Simulation summary

We ran r²SCAN+rVV10 on MoVTeSe3 (space group P3m1) and found that its slope of ln(magnetic moment) vs. ln(volume) is 0.43 and its bulk modulus B is 36.6 GPa.
We ran r²SCAN on Ti3NiS6 (space group P-31c) and found that its slope of ln(magnetic moment) vs. ln(volume) is 4.09 and its bulk modulus B is 68.0 GPa.
When RhNiTiGe (space group I-4m2) is calculated with r²SCAN, the slope of ln(magnetic moment) vs. ln(volume) is 0.51 and the bulk modulus B is 199 GPa.
When InCo4Ti (space group F-43m) is calculated with r²SCAN, the slope of ln(magnetic moment) vs. ln(volume) is 1.25 and the bulk modulus B is 151 GPa.
When MnWB (space group Pnma) is calculated with r²SCAN, the slope of ln(magnetic moment) vs. ln(volume) is 1.57 and the bulk modulus B is 308 GPa.
We ran r²SCAN on HfMn2B2 (space group I4/mmm) and found that its slope of ln(magnetic moment) vs. ln(volume) is 2.22 and its bulk modulus B is 177 GPa.
When FeNb14Ta (space group P4/mmm) is calculated with r²SCAN, the slope of ln(magnetic moment) vs. ln(volume) is 2.42 and the bulk modulus B is 175 GPa.
We ran r²SCAN on Al2Mo3V3 (space group R32) and found that its slope of ln(magnetic moment) vs. ln(volume) is 5.59 and its bulk modulus B is 201 GPa.
When Sc5CoAl4 (space group P4/mmm) is calculated with r²SCAN, the slope of ln(magnetic moment) vs. ln(volume) is 1.00 and the bulk modulus B is 82.9 GPa.
We ran r²SCAN on SrGaIrO6 (space group P312) and found that its slope of ln(magnetic moment) vs. ln(volume) is 0.05 and its bulk modulus B is 91.4 GPa.
We ran r²SCAN+U on Mn3AgO8 (space group C2/m) and found that its slope of ln(magnetic moment) vs. ln(volume) is -0.02 and its bulk modulus B is 56.1 GPa.
We ran r²SCAN on Sc6BTe5 (space group C2/m) and found that its slope of ln(magnetic moment) vs. ln(volume) is 2.77 and its bulk modulus B is 59.8 GPa.